First-principles data

Compound  Symmetry  Method  Remark  Result
Fe3YLa2Si6  C2/m, no. 12  PET-OMat-S (machine-learned potential)  -  unit cell volume (Z = 2) 423.5 Å³
In2BP3O12  P63/m, no. 176  LDA  -  unit cell volume (Z = 2) 441.0 Å³
gallium nitride  P63/mmc, no. 194  GFN1-xTB (tight binding)  -  unit cell volume (4 atoms) 45.19 Å³
MnFe2TcO6  Pc  r2SCAN+U  -  volume of the unit cell (Z = 2) 212.6 Å³; volume per atom 10.63 Å³
Y6WSe12  R-3  PET-OMAD-S (machine-learned potential)  -  volume of the conventional unit cell (hexagonal axes, 57 atoms) 1450 Å³; volume per atom 25.43 Å³
Co2W  Immm, no. 71  PBEsol  -  volume of the conventional unit cell (Z = 2) 71.10 Å³
Co8P8Te5Se3  P1, no. 1  PET-OMAD-S (machine-learned potential)  -  volume of the unit cell 376.5 Å³; number of formula units Z 1; volume per atom 15.69 Å³
VAuTe4  C2/m, no. 12  r2SCAN+rVV10  -  unit-cell volume 322.7 Å³; number of formula units Z 2
Cs2SrMnI2Br4  I4/mmm  r²SCAN  -  unit cell volume (Z = 2) 790.2 Å³
CuCsClI  Cmcm, no. 63  PBEsol  -  unit cell volume 508.9 Å³; number of formula units Z 4
Cr3Ti3GeSiSb  P-6, no. 174  r²SCAN  -  cell volume 141.4 Å³; number of atoms in the cell 9
Cu3AgCo  Imm2, no. 44  EAM (force field)  doubtful: it relaxed to a cell whose proportions differ from the given one's by over 8%  unit cell volume 130.9 Å³; number of formula units Z 2; volume per atom 13.09 Å³
In2Au3Cu3  Pmmm, no. 47  PBEsol  -  cell volume (Z = 1) 126.6 Å³; volume per atom 15.82 Å³
PtMgScLi  F-43m, no. 216  r²SCAN  -  cell volume V 273.1 Å³; number of atoms in the cell 16
CuAu-ordered GaAlN2  P-4m2  r²SCAN  -  unit cell volume 43.65 Å³; number of formula units Z 1; volume per atom 10.91 Å³
Pd4Y3LaO10  Pm, no. 6  PBEsol  -  unit cell volume (18 atoms) 226.3 Å³
ordered Ba0.75Sr0.25C2  C2, no. 5  PBEsol  -  unit cell volume (24 atoms) 517.4 Å³; volume per atom 21.56 Å³
rhombohedral perovskite lanthanum aluminate  -  r2SCAN+D3(BJ)-ATM  -  unit-cell volume (hexagonal axes, 30 atoms) 324.9 Å³
ZrRhPdPt  Pmmm  HSE06  -  unit-cell volume 62.46 Å³; number of formula units Z 1
B1 sodium bromide  -  PBEsol+D3(BJ)  -  unit-cell volume (8 atoms) 196.4 Å³
Ti2Hf5Sc2N10  C2/m, no. 12  r²SCAN  -  volume of the unit cell 439.7 Å³; number of formula units Z 2
Be8SiC5  P-4m2  r²SCAN  -  unit cell volume 202.7 Å³; number of formula units Z 2; volume per atom 7.240 Å³
Sc2ZrS5  C2/m  r²SCAN  -  cell volume V 361.4 Å³; number of formula units Z 2
Mn3V9Si4  Pm-3m  PBEsol  -  unit cell volume 193.4 Å³; number of formula units Z 1
Y4ZnGa3  Im-3m  r²SCAN  -  cell volume 362.1 Å³; number of atoms in the cell 16
AlZr6SiC4  P-6m2, no. 187  MACE-MPA-0 (machine-learned potential)  -  unit cell volume 186.8 Å³; number of atoms in the cell 12; volume per atom 15.57 Å³
SnCo3Mo3GeSi2  Pm, no. 6  PET-OMat-S (machine-learned potential)  -  unit-cell volume (10 atoms) 147.7 Å³; volume per atom 14.77 Å³
magnesium indium sulfide  I-42m, no. 121  r²SCAN  -  cell volume V (14 atoms) 355.9 Å³
CuPdCo2O4  P2/m  r²SCAN  -  unit cell volume 80.28 Å³; number of atoms in the cell 8; volume per atom 10.04 Å³
Ni4Si  Cmmm, no. 65  SOGGA  -  cell volume 112.8 Å³; number of formula units Z 2; volume per atom 11.28 Å³
InTe  Fm-3m  revPBE  -  volume of the unit cell (Z = 4) 255.6 Å³; volume per atom 31.95 Å³
HfZrSr2O6  Fm-3m, no. 225  r2SCAN+rVV10  -  unit-cell volume 558.6 Å³; number of formula units Z 4